Formula & Symmetry & System & Method & Remark & Result \\
\hline
Ba3 S6 Sc2 & I4/mmm, No. 139 & - & r2SCAN+rVV10 & - & E$_{hull}$ 55 meV/atom; cohesive energy 5.41 eV atom⁻¹; calculated density 3.83 g/cc \\
chalcopyrite-type LiPN$_{2}$ & - & temperature: 600 K & DFT-r2SCAN & - & median mean free path of heat-carrying phonons 24 nm; v$_{median}$ of heat-carrying phonons 5.7 km s⁻¹; median τ of heat-carrying phonons 3.7 ps \\
Mg1 Sn1 Sr1 & P4/nmm, No. 129 & - & DFT-HSE06 & - & computed electronic band gap 0.00 eV \\
monoclinic wolframite-type CuWO$_{4}$ & - & - & r2SCAN+U (on a learned potential's structures, which DFT didn't relax again where its forces were small, with any size correction from that potential's own relaxations) & - & 3D O vacancy migration barrier 1.56 eV \\
Bi1 V1 & Pmma, No. 51 & - & r2SCAN + spin-orbit coupling & - & MAE density 1.34 MJ/m³; magnetic anisotropy ΔE 0.38 meV per magnetic atom \\
Mg3Zn2Te5 & I-4m2 & - & DFT-PBEsol & - & ε$_{s}$ 9.3 \\
MnB2O4 & C2/c & - & r2SCAN+U & without LO-TO splitting & highest phonon wavenumber at q = 0 (without LO–TO splitting) 1134 cm⁻¹ \\
Al3 Ba1 Ru1 & Pm-3m, No. 221 & - & DFT-r2SCAN & metallic, and in good metals electrons carry most of the heat & B/G 1.47; longitudinal elastic wave velocity (v$_{l}$) 5.65 km s⁻¹; v$_{t}$ 3.37 km s⁻¹; average speed of sound 3.73 km s⁻¹; Debye temperature θ$_{D}$ 394 K; minimum lattice thermal conductivity 0.87 W/m-K \\
Hf1 Ni1 Si1 & Pnma, No. 62 & holes & r2SCAN + spin-orbit coupling & The undoped crystal's own electrons and holes change the coefficient by 10 μV/K or more up to 10²⁰ per cm³ at 300 K, up to 10²¹ at 600 K and up to 10²¹ at 900 K, and the second set's often at heavier doping and lower temperature too. Those values, of which some even have their sign reversed, hang on the overlap, and on giving electrons and holes the same relaxation time. HSE06 gives these bands no gap & thermopower S with 1e+18 carriers/cm³ at 900 K -52 uV/K; thermopower S with 1e+19 carriers/cm³ at 900 K -52 uV/K; thermopower S with 1e+20 carriers/cm³ at 900 K -47 uV/K; thermopower S with 1e+21 carriers/cm³ at 900 K 3 uV/K \\
Ba4 O1 Zn1 & P4/nmm, No. 129 & - & DFT-r2SCAN & the magnetic order is undecided & maximum magnetic moment on an individual atom 0.11 μ_B; saturation magnetisation μ_0M_s 0.01 T; unsigned degree of spin polarisation at E$_{F}$ 8 % \\
P63/mmc MoSe2(0001) on Pn-3m Cu2O(111) & - & - & r2SCAN+rVV10 with HSE06 band edges & - & hole barrier from MoSe$_{2}$ into Cu$_{2}$O -0.0946 eV; electron barrier from Cu$_{2}$O into MoSe$_{2}$ -0.645 eV \\
fcc Pt (110)/half-Heusler VFeSb (110) interface & - & - & r2SCAN+rVV10 & this method failed a lab check: work of separation & work of separation W$_{sep}$ 4.15 J/m2 \\
Fe5Nb(PO4)6 & P1 & - & r2SCAN+U & - & elastic constant C$_{44}$ 54.2 GPa; elastic constant C$_{55}$ 47.9 GPa; elastic constant C$_{66}$ 49.3 GPa; elastic constant C$_{14}$ -0.9 GPa; elastic constant C$_{15}$ -5.5 GPa; elastic constant C$_{16}$ -5.6 GPa \\
Cu2 Ga2 Hf1 Ni2 Ti1 & P-4m2, No. 115 & - & DFT-r2SCAN & - & reflectance (λ = 450 nm) 46 %; reflectance (λ = 550 nm) 42 %; reflectance (λ = 633 nm) 42 %; reflectance (λ = 650 nm) 43 % \\
MgAs2O6 & P-31m & - & DFT-r2SCAN & - & electronic part of the relative permittivity (ε$_{el}$) 3.45; ionic contribution to the dielectric constant 6.44; optical index n 1.86; birefringence Δn 0.205; sub-bandgap reflectance 0.090; electronic contribution to the polarizability 9.62 Å³ per formula unit \\
C2 Mo1 N2 Ru2 W5 & C2, No. 5 & - & optB88-vdW & doubtful: it includes the strain energy of another functional's geometry & ΔE$_{mix}$ vs. Imm2 Mo$_{3}$RuCN and Imm2 W$_{3}$RuCN 3.556 meV/atom \\